Computed values

PBEsol gives palladium silicide [I4/mmm] (remark: without LO-TO splitting) a highest optical phonon frequency at Γ of 310 cm-1.

r2SCAN gives Fe8Ba6S15 [I4/m] (remark: without LO-TO splitting) a highest optical phonon frequency at Γ of 387 cm-1.